First-principles data

## Pd$_3$Se$_4$ (R$\bar{3}$m)
r2SCAN+rVV10 results
shear modulus: 26.2 GPa
Young's modulus: 69.6 GPa
Poisson ratio: 0.33
density: 7.74 g/cm³
hydrostatic bulk modulus: 62.1 GPa
universal anisotropy index: 1.1